Simulation summary

r²SCAN gives V2Pd2C in R-3m an average atomic basin volume of vanadium from Bader analysis of 9.0 Å3, an average atomic basin volume of palladium from Bader analysis of 16.9 Å3 and an average atomic basin volume of carbon from Bader analysis of 9.9 Å3.
r2SCAN+U predicts that Cu3GeCl2F6 in C2/m has an average atomic basin volume of copper from Bader analysis of 12.2 Å3, an average atomic basin volume of germanium from Bader analysis of 5.5 Å3, an average atomic basin volume of chlorine from Bader analysis of 23.9 Å3 and an average atomic basin volume of fluorine from Bader analysis of 12.9 Å3.
r²SCAN gives CaLa3Ir2 in Ibam an average atomic basin volume of calcium from Bader analysis of 19.1 Å3, an average atomic basin volume of lanthanum from Bader analysis of 26.5 Å3 and an average atomic basin volume of iridium from Bader analysis of 40.8 Å3.
r2SCAN+U predicts that RbPbCuF6 in Imma has an average atomic basin volume of rubidium from Bader analysis of 27.4 Å3, an average atomic basin volume of lead from Bader analysis of 20.9 Å3, an average atomic basin volume of copper from Bader analysis of 7.0 Å3 and an average atomic basin volume of fluorine from Bader analysis of 15.4 Å3.
r²SCAN predicts that Cs2PdCl2F4 in I4/mmm has an average atomic basin volume of cesium from Bader analysis of 35.1 Å3, an average atomic basin volume of palladium from Bader analysis of 11.0 Å3, an average atomic basin volume of chlorine from Bader analysis of 29.8 Å3 and an average atomic basin volume of fluorine from Bader analysis of 15.8 Å3.
r²SCAN gives TaIrZn2 in Pmmn an average atomic basin volume of tantalum from Bader analysis of 14.0 Å3, an average atomic basin volume of iridium from Bader analysis of 21.5 Å3 and an average atomic basin volume of zinc from Bader analysis of 12.8 Å3.
r²SCAN predicts that ScNi2In2 in P-3m1 has an average atomic basin volume of scandium from Bader analysis of 11.3 Å3, an average atomic basin volume of nickel from Bader analysis of 16.8 Å3 and an average atomic basin volume of indium from Bader analysis of 21.4 Å3.
r²SCAN gives Pd2PtGe in Fmmm an average atomic basin volume of palladium from Bader analysis of 15.2 Å3, an average atomic basin volume of platinum from Bader analysis of 17.5 Å3 and an average atomic basin volume of germanium from Bader analysis of 12.3 Å3.
r²SCAN predicts that TiIrSn in Pnma has an average atomic basin volume of titanium from Bader analysis of 11.1 Å3, an average atomic basin volume of iridium from Bader analysis of 22.2 Å3 and an average atomic basin volume of tin from Bader analysis of 20.5 Å3.
r2SCAN+rVV10 gives Ag5Sn2Te7 in C2 an average atomic basin volume of silver from Bader analysis of 25.1 Å3, an average atomic basin volume of tin from Bader analysis of 26.7 Å3 and an average atomic basin volume of tellurium from Bader analysis of 39.3 Å3.
r2SCAN+rVV10 predicts that Cs8AuI4Cl3 in R-3m has an average atomic basin volume of cesium from Bader analysis of 41.1 Å3, an average atomic basin volume of gold from Bader analysis of 50.4 Å3, an average atomic basin volume of iodine from Bader analysis of 62.5 Å3 and an average atomic basin volume of chlorine from Bader analysis of 41.1 Å3.
r²SCAN gives Sc6ZrIn3 in P21/m an average atomic basin volume of scandium from Bader analysis of 15.2 Å3, an average atomic basin volume of zirconium from Bader analysis of 33.6 Å3 and an average atomic basin volume of indium from Bader analysis of 35.6 Å3.
r²SCAN predicts that Cu2PdSiS4 in I-42m has an average atomic basin volume of copper from Bader analysis of 13.1 Å3, an average atomic basin volume of palladium from Bader analysis of 19.5 Å3, an average atomic basin volume of silicon from Bader analysis of 5.9 Å3 and an average atomic basin volume of sulfur from Bader analysis of 23.0 Å3.
r2SCAN+rVV10 gives TlSbO2 in C2/c an average atomic basin volume of thallium from Bader analysis of 28.3 Å3, an average atomic basin volume of antimony from Bader analysis of 22.7 Å3 and an average atomic basin volume of oxygen from Bader analysis of 14.3 Å3.
r²SCAN predicts that strontium zinc oxysulfide in P212121 has an average atomic basin volume of strontium from Bader analysis of 18.0 Å3, an average atomic basin volume of zinc from Bader analysis of 11.8 Å3, an average atomic basin volume of oxygen from Bader analysis of 15.2 Å3 and an average atomic basin volume of sulfur from Bader analysis of 30.6 Å3.
r²SCAN gives YAu6Zn6 in Immm an average atomic basin volume of yttrium from Bader analysis of 14.6 Å3, an average atomic basin volume of gold from Bader analysis of 21.7 Å3 and an average atomic basin volume of zinc from Bader analysis of 12.0 Å3.
r²SCAN gives ZrAgGa in P-62m an average atomic basin volume of zirconium from Bader analysis of 15.8 Å3, an average atomic basin volume of silver from Bader analysis of 20.1 Å3 and an average atomic basin volume of gallium from Bader analysis of 18.7 Å3.
r²SCAN predicts that FeNi6Rh in P-6m2 has an average atomic basin volume of iron from Bader analysis of 10.4 Å3, an average atomic basin volume of nickel from Bader analysis of 10.8 Å3 and an average atomic basin volume of rhodium from Bader analysis of 14.2 Å3.
r2SCAN+rVV10 predicts that Rb2LaBiTe4 in P2/m has an average atomic basin volume of rubidium from Bader analysis of 30.2 Å3, an average atomic basin volume of lanthanum from Bader analysis of 23.8 Å3, an average atomic basin volume of bismuth from Bader analysis of 27.2 Å3 and an average atomic basin volume of tellurium from Bader analysis of 51.0 Å3.
r²SCAN predicts that Mn2GaAl in Pmmm has an average atomic basin volume of manganese from Bader analysis of 14.1 Å3, an average atomic basin volume of gallium from Bader analysis of 16.3 Å3 and an average atomic basin volume of aluminum from Bader analysis of 11.6 Å3.
r²SCAN predicts that Y5RuAu2 in Pbam has an average atomic basin volume of yttrium from Bader analysis of 17.7 Å3, an average atomic basin volume of ruthenium from Bader analysis of 37.9 Å3 and an average atomic basin volume of gold from Bader analysis of 37.2 Å3.
r2SCAN+rVV10 predicts that InVSe2 in Cm has an average atomic basin volume of indium from Bader analysis of 28.4 Å3, an average atomic basin volume of vanadium from Bader analysis of 10.6 Å3 and an average atomic basin volume of selenium from Bader analysis of 27.4 Å3.
r2SCAN+rVV10 predicts that Ba4AgAl in P4/mmm has an average atomic basin volume of barium from Bader analysis of 42.3 Å3, an average atomic basin volume of silver from Bader analysis of 45.4 Å3 and an average atomic basin volume of aluminum from Bader analysis of 48.4 Å3.
r2SCAN+U gives Ag3PuCl2F6 in C2/m an average atomic basin volume of silver from Bader analysis of 21.6 Å3, an average atomic basin volume of plutonium from Bader analysis of 14.9 Å3, an average atomic basin volume of chlorine from Bader analysis of 29.2 Å3 and an average atomic basin volume of fluorine from Bader analysis of 15.3 Å3.
r2SCAN+rVV10 predicts that C8H13I2NO in P21 has an average atomic basin volume of carbon from Bader analysis of 9.1 Å3, an average atomic basin volume of hydrogen from Bader analysis of 6.2 Å3, an average atomic basin volume of oxygen from Bader analysis of 17.9 Å3, an average atomic basin volume of nitrogen from Bader analysis of 10.4 Å3 and an average atomic basin volume of iodine from Bader analysis of 50.0 Å3.
r2SCAN+rVV10 gives KLiHfCl6 in P-31c an average atomic basin volume of potassium from Bader analysis of 21.6 Å3, an average atomic basin volume of lithium from Bader analysis of 3.6 Å3, an average atomic basin volume of hafnium from Bader analysis of 11.4 Å3 and an average atomic basin volume of chlorine from Bader analysis of 33.6 Å3.
r2SCAN+U+rVV10 gives NaSn2VBr8 in P2/m an average atomic basin volume of sodium from Bader analysis of 9.5 Å3, an average atomic basin volume of tin from Bader analysis of 23.5 Å3, an average atomic basin volume of vanadium from Bader analysis of 10.5 Å3 and an average atomic basin volume of bromine from Bader analysis of 37.3 Å3.
r²SCAN gives Sr2PdSn8 in P4/mmm an average atomic basin volume of strontium from Bader analysis of 18.7 Å3, an average atomic basin volume of palladium from Bader analysis of 21.0 Å3 and an average atomic basin volume of tin from Bader analysis of 29.7 Å3.
r²SCAN gives TaFe4Cu in F-43m an average atomic basin volume of tantalum from Bader analysis of 14.6 Å3, an average atomic basin volume of iron from Bader analysis of 11.9 Å3 and an average atomic basin volume of copper from Bader analysis of 12.8 Å3.
r²SCAN predicts that Sc6Co5Rh in Cmmm has an average atomic basin volume of scandium from Bader analysis of 10.6 Å3, an average atomic basin volume of cobalt from Bader analysis of 20.1 Å3 and an average atomic basin volume of rhodium from Bader analysis of 24.2 Å3.
r²SCAN gives scandium sulphate in R-3c an average atomic basin volume of scandium from Bader analysis of 8.3 Å3, an average atomic basin volume of sulfur from Bader analysis of 3.4 Å3 and an average atomic basin volume of oxygen from Bader analysis of 16.6 Å3.
r2SCAN+rVV10 predicts that antiperovskite Rb3AuO in Pm-3m has an average atomic basin volume of rubidium from Bader analysis of 29.3 Å3, an average atomic basin volume of gold from Bader analysis of 53.7 Å3 and an average atomic basin volume of oxygen from Bader analysis of 20.4 Å3.